When MgCdZn2S4 (space group P3m1, No. 156) is calculated with r2SCAN, the conventional cell volume is 174.0 Å³ and the number of formula units Z is 1.

We ran PET-MAD-S 1.6 (machine-learned potential) on Co2GaAl (space group P4/mmm, No. 123) and found that its conventional cell volume (4 atoms) is 45.42 Å³ and its volume per atom is 11.35 Å³.

We ran PBE+D4 on Ga2TeSe (space group R3m, No. 160) and found that its conventional cell volume (hexagonal axes) is 321.8 Å³ and its number of formula units Z is 3.

When W2V2Ge3Si5 (space group Pm, No. 6) is calculated with PBEsol, the conventional cell volume is 163.5 Å³ and the number of formula units Z is 1.

We ran GFN1-xTB (tight binding) on Nb11Ru (space group Immm, No. 71) and found that its conventional cell volume (Z = 2) is 441.6 Å³.

When Li2Cd2NAs (space group R3m, No. 160) is calculated with PBE, the conventional cell volume (hexagonal axes, 18 atoms) is 309.3 Å³.

When Sr2CdAsP (space group Cmc21, No. 36) is calculated with r2SCAN+rVV10, the conventional cell volume is 552.8 Å³ and the number of formula units Z is 4.

We ran MACE-MPA-0 (machine-learned potential) on WVGe (space group P4/nmm, No. 129) and found that its conventional cell volume (6 atoms) is 85.33 Å³.

We ran PET-OMat-S (machine-learned potential) on MgPd2Zn (space group P4/mmm, No. 123) and found that its conventional cell volume is 60.65 Å³ and its number of formula units Z is 1.

When B2 ScPt (space group Pm-3m, No. 221) is calculated with SCAN, the conventional cell volume (Z = 1) is 34.70 Å³.

We ran PBEsol on Ta3W3Ti2 (space group Immm, No. 71) and found that its conventional cell volume is 263.7 Å³, its number of formula units Z is 2 and its volume per atom is 16.48 Å³.

We ran r2SCAN on Al2O3 (space group P63/mmc, No. 194) and found that its conventional cell volume is 90.15 Å³ and its number of formula units Z is 2.